Simulation summary

Q: What does vdW-DF2 give for LaYSc2Au4Ga4 (C2/m)?
A: The conventional cell volume is 537.2 Å³ and the number of atoms in the cell is 24.

Q: What does r2SCAN give for Hf2NbWC4 (C2/m)?
A: The volume of the conventional unit cell (Z = 2) is 184.0 Å³.

Task: estimate the r2SCAN result for BiMoSbO6 (Pca2_1).
Answer: volume of the unit cell (36 atoms) 504.0 Å³

Q: What does HSE06 give for Ca5Mg4V6O24 (Fddd)?
A: The conventional cell volume (312 atoms) is 3828 Å³.

Task: estimate the r2SCAN result for Ra10(PO4)6S (P-3).
Answer: unit-cell volume 753.2 Å³, number of formula units Z 1 and volume per atom 18.37 Å³

Q: What does r2SCAN give for AuInTe4 (C2/m)?
A: The cell volume is 361.9 Å³ and the number of atoms in the cell is 12.

Task: estimate the TPSS result for V4WIr5 (P4/mmm).
Answer: conventional cell volume (Z = 1) 139.4 Å³

Q: What does r2SCAN+rVV10 give for In4SbTe3 (Pm-3m)?
A: The unit-cell volume (Z = 1) is 232.1 Å³ and the volume per atom is 29.01 Å³.